We ran DFT (r2SCAN) on PdAgH₂ (No. 166) and found that its cell volume (hexagonal axes, Z = 3) is 121.4 Å³.
When Hf4PdCu (Cmmm) is calculated with DFT (r2SCAN), the cell volume is 226.6 Å³ and the number of formula units Z is 2.
When potassium hexabromoplatinate (No. 14) is calculated with DFT (PBE), the cell volume (Z = 2) is 597.6 Å³ and the volume per atom is 33.20 Å³.
When CaAu₄Zn₂ (No. 139) is calculated with DFT (r2SCAN), the cell volume (Z = 2) is 255.5 Å³ and the volume per atom is 18.25 Å³.
When Ce2CdZnAs2O2 (P-4m2) is calculated with DFT (r2SCAN), the cell volume is 155.8 Å³, the number of atoms in the cell is 8 and the volume per atom is 19.47 Å³.
When stannite Cu₂CdSnTe₄ is calculated with DFT (PBEsol), the cell volume is 469.3 Å³ and the number of formula units Z is 2.
We ran DFT (r2SCAN) on Ag₄In₃ (No. 139) and found that its cell volume (Z = 2) is 280.6 Å³.
When Pb2ZrTiO6 (Imm2) is calculated with SevenNet-0 (machine-learned potential), the cell volume is 280.7 Å³ and the number of atoms in the cell is 20.
We ran DFT (r2SCAN) on Y5Au2Sb (I4/mcm) and found that its cell volume is 850.9 Å³ and its number of atoms in the cell is 32.
We ran DFT (PBE) on rock-salt barium sulphide (No. 225) and found that its cell volume is 265.4 Å³, its number of formula units Z is 4 and its volume per atom is 33.17 Å³.
When Mo₂RhNi (No. 139) is calculated with DFT (PBEsol), the cell volume is 108.5 Å³, the number of formula units Z is 2 and the volume per atom is 13.57 Å³.
We ran DFT (PBEsol) on Co₂ZnPb (No. 71) and found that its cell volume is 109.4 Å³ and its number of formula units Z is 2.
We ran DFT (r2SCAN) on AuScS2 (R-3m) and found that its cell volume (hexagonal axes, Z = 3) is 273.0 Å³.
When CZGS (No. 111) is calculated with DFT (r2SCAN), the cell volume (8 atoms) is 148.0 Å³ and the volume per atom is 18.50 Å³.
We ran PET-OMat-S (machine-learned potential) on La₈Ge₃Se₅ (No. 166) and found that its cell volume (hexagonal axes) is 1422 Å³ and its number of atoms in the cell is 48.
We ran DFT (r2SCAN) on magnesium selenate (No. 63) and found that its cell volume (24 atoms) is 290.1 Å³.
We ran PET-OMat-S (machine-learned potential) on ZnMnSSe (No. 160) and found that its cell volume (hexagonal axes) is 220.7 Å³ and its number of atoms in the cell is 12.
We ran PBE+D3 on B1 quicklime and found that its cell volume is 110.6 Å³ and its number of atoms in the cell is 8.
When LiO₈ (No. 12) is calculated with rVV10, the cell volume (18 atoms) is 184.1 Å³.
When CoNiCu (P3m1) is calculated with DFT (PBE), the cell volume (3 atoms) is 33.69 Å³.
We ran DFT (PBEsol) on yttrium niobate (No. 4) and found that its cell volume is 141.0 Å³ and its number of atoms in the cell is 12.
We ran r²SCAN+rVV10 on CsLi2TlCl6 (Cm) and found that its cell volume is 563.4 Å³ and its number of formula units Z is 2.
When TaNb₃VN₅ (No. 160) is calculated with DFT (PBEsol), the cell volume (hexagonal axes) is 302.9 Å³, the number of atoms in the cell is 30 and the volume per atom is 10.10 Å³.
We ran DFT (r2SCAN) on Chevrel-phase YMo₆S₈ and found that its cell volume (hexagonal axes) is 819.0 Å³, its number of formula units Z is 3 and its volume per atom is 18.20 Å³.